Formula; Space group; System; Functional; Remark; Result
Ta2NbW; P4/mmm; -; r2SCAN; -; "states at the Fermi level per eV per atom of its element (Ta 5d) 0.80; states at the Fermi level per eV per atom of its element (Nb 4d) 1.18; states at the Fermi level per eV per atom of its element (W 5d) 0.79"
film of cubic SrO(100) on cubic Si(100); -; -; r2SCAN+rVV10 with HSE06 band edges; -; "valence offset (film less substrate) -2.44 eV; conduction offset (film less substrate) 1.22 eV"
AuTc/a-HfSiO4 interface; -; -; r2SCAN with HSE06 band edges; "a learned potential made the glass; doubtful"; hole barrier 3.92 eV
tetragonal FePd5Au4; P4/mmm, tetragonal; -; r2SCAN; -; "states at the Fermi level per eV per atom of its element (Fe 3d) 0.74; states at the Fermi level per eV per atom of its element (Pd 4d) 0.49; states at the Fermi level per eV per atom of its element (Au 5d) 0.15"
Sb2OSeS; C2/m; electrons; HSE06 + spin-orbit coupling; -; "highest power factor over relaxation time (300 K) 10 ×10¹⁰ W/(m K² s); highest power factor over relaxation time (600 K) 23 ×10¹⁰ W/(m K² s); highest power factor over relaxation time (900 K) 35 ×10¹⁰ W/(m K² s)"
HfNiIr2; P4/mmm; -; r2SCAN; -; "electrons per atom (filled shells, Hf 5d) 3.1; band centre from the Fermi level (filled shells, Hf 5d) -3.44 eV; electrons per atom (filled shells, Ni 3d) 8.7; band centre from the Fermi level (filled shells, Ni 3d) -1.99 eV; electrons per atom (filled shells, Ir 5d) 8.0; band centre from the Fermi level (filled shells, Ir 5d) -3.16 eV"
tetragonal Pd4Pt4In; I4/mmm, tetragonal; -; r2SCAN; -; formation energy -0.24 eV/atom
orthorhombic ordered Hf0.5Zr0.5Nb7; Cmmm, orthorhombic; -; r2SCAN; -; "states at the Fermi level per eV per atom of its element (Hf 5d) 1.17; states at the Fermi level per eV per atom of its element (Zr 4d) 1.22; states at the Fermi level per eV per atom of its element (Nb 4d) 1.20"
Ba2BiTaO6; R-3; -2% biaxial strain in the (10-10) plane; r2SCAN; -; "energy relative to the unstrained cell 6.899 meV/atom; mean in-plane stress, positive in tension -3.942 GPa"
CrB-type SrGe; Cmcm, orthorhombic; -; r2SCAN; -; "interband ε2 (0.5 eV) 9.4; interband ε2 (0.75 eV) 15; interband ε2 (1 eV) 6.9; interband ε2 (1.25 eV) 4.0; interband ε2 (1.5 eV) 4.6; interband ε2 (2 eV) 8.0"
EuIn2P2; P63/mmc; -; r2SCAN+rVV10; -; "interband ε2 (3 eV) 13; interband ε2 (5 eV) 11"
rhombohedral ordered Cd0.8Zn0.2O; R3m, rhombohedral; P = 4 GPa; PBEsol; -; volume 14.8 Å³/atom
tetragonal ordered RhIn0.5Al0.5; P4/mmm, tetragonal; -; r2SCAN; -; bulk modulus 189 GPa
LaLu2Si6N11; P4bm; (110) surface; r2SCAN; -; surface energy 2.22 J/m2
rhombohedral Au3Sn4; R-3m, rhombohedral; -; r2SCAN, from the Fermi surface; -; mean plasma frequency 6.22 eV
tetragonal LaZnGa3; I4mm, tetragonal; La(Zn)^{×}, 25-atom simulation cell; PBEsol; -; density of states within about 0.4 eV of the Fermi level 0.365 states/eV per atom
orthorhombic YF3; -; fluorine vacancy hopping, 1+ charge state; HSE06; not checked against measurements; migration barrier (one hop, over the second shortest distance, 2.56 Å) 0.14 eV
Ra6Ru3O12Cl2; P-3m1; -; r2SCAN; -; "mean Bader basin volume (Ra) 28.0 Å³; mean Bader basin volume (Ru) 10.1 Å³; mean Bader basin volume (O) 14.0 Å³; mean Bader basin volume (Cl) 38.4 Å³"
YCoNiP2; I-4m2; -; r2SCAN; -; "electrons per atom (filled shells, Y 4d) 2.4; band centre from the Fermi level (filled shells, Y 4d) -3.90 eV; electrons per atom (filled shells, Co 3d) 7.9; band centre from the Fermi level (filled shells, Co 3d) -2.60 eV; electrons per atom (filled shells, Ni 3d) 8.9; band centre from the Fermi level (filled shells, Ni 3d) -2.94 eV"
tetragonal TaNb14Ge; P4/mmm, tetragonal; -; r2SCAN; -; "electrons per atom (filled shells, Ge 4p) 2.9; band centre from the Fermi level (filled shells, Ge 4p) -3.38 eV"
tetragonal CaFeRuGe2; I-4m2, tetragonal; -; r2SCAN; -; "field gradient Vzz (Ca) -1.79 ×10²¹ V/m²; field gradient's asymmetry (Ca) 0.00; quadrupole coupling size (Ca) 1.77 MHz; highest NQR line (Ca) 0.379 MHz; field gradient Vzz (Fe) -1.12 ×10²¹ V/m²; field gradient's asymmetry (Fe) 0.00"
triclinic CaGe2O5; P-1, triclinic; temp. 300 K; r2SCAN; -; "lattice thermal conductivity (a) 7.0 W/(m K); lattice thermal conductivity (b) 7.2 W/(m K); lattice thermal conductivity (c) 7.5 W/(m K)"
monoclinic Ge3STe2; Cm, monoclinic; -; HSE06; doubtful; hole mass (harmonic mean over directions) 0.226 m_e
hexagonal AgTa3S6; P63/mcm, hexagonal; -; r2SCAN; -; "elastic constant (C11) 197 GPa; elastic constant (C12) 65.4 GPa; elastic constant (C13) 24.9 GPa; elastic constant (C33) 65.2 GPa; elastic constant (C44) 9.8 GPa"
(101) tetragonal Ba2CaWO6 surface; I4/m, tetragonal; -; r2SCAN+rVV10; -; surface energy 1.35 J/m2
orthorhombic In2Al5AsSb6; Imm2, orthorhombic; As(In)^{×} (next to 2 As and 2 Sb), 28-atom simulation cell; HSE06; -; "theoretical widest gap near the Fermi level 0.513 eV; theoretical gap between filled and empty levels 0.513 eV"
LaCo4Si3P9; R3; -; r2SCAN+rVV10; -; formation energy -0.62 eV/atom
tetragonal Ni4Pd; I4/mmm, tetragonal; -; r2SCAN+rVV10; -; "density 9.97 g/cm³; energy above competing phases 50 meV/atom; cohesive energy 4.77 eV/atom; states at Fermi level 1.28 per eV per atom"
monoclinic TlPb2AcBr8; P2/m, monoclinic; -; r2SCAN+rVV10; -; "mean Bader basin volume (Tl) 32.0 Å³; mean Bader basin volume (Pb) 26.0 Å³; mean Bader basin volume (Ac) 25.8 Å³; mean Bader basin volume (Br) 42.2 Å³"
Al2SiTe; I-42d; Mg on Al's site; r2SCAN+rVV10 with HSE06 band edges; further charges may be stable; "transition level above valence band (0/-1) 0.52 eV; transition level below conduction band (0/-1) 1.06 eV"
trigonal YMgInGe2; P3m1, trigonal; -; HSE06; -; theoretical band gap 0.00 eV
Td-WTe2(001) on a cubic Nb3Ge(111) substrate; -; -; r2SCAN+rVV10; -; "work of separation 1.86 J/m²; shortest distance across 2.74 Å; contact potential 1.01 eV"